{"formula": "hexagonal Zr5Pb3Te", "sg": "P63/mcm", "xc": "r2SCAN", "conventional cell volume (Z = 2) [Å³]": 419.4, "volume per atom [Å³]": 23.30}
{"formula": "C7H8O5", "sg": "C2/c", "xc": "r2SCAN+rVV10", "unit cell volume [Å³]": 690.4, "number of formula units Z": 4, "volume per atom [Å³]": 8.630}
{"formula": "orthorhombic Zn2BeTe2Se", "sg": "Cmc21", "xc": "r2SCAN+rVV10", "cell volume V [Å³]": 577.2, "number of atoms in the cell": 24, "volume per atom [Å³]": 24.05}
{"formula": "L10 NiPd", "sg": "P4/mmm", "xc": "PBE", "volume of the unit cell (Z = 1) [Å³]": 26.47, "volume per atom [Å³]": 13.24}
{"formula": "BaSrPt", "sg": "F-43m", "xc": "r2SCAN", "volume of the unit cell (Z = 4) [Å³]": 428.4}
{"formula": "tetragonal HfAg", "sg": "P4/nmm", "xc": "PBEsol", "conventional cell volume (4 atoms) [Å³]": 74.97}
{"formula": "tetragonal Ga2PN", "sg": "P-4m2", "xc": "LDA", "unit cell volume [Å³]": 60.77, "number of atoms in the cell": 4}
{"formula": "CsCl-type HfOs", "xc": "r2SCAN", "conventional cell volume [Å³]": 34.14, "number of formula units Z": 1, "volume per atom [Å³]": 17.07}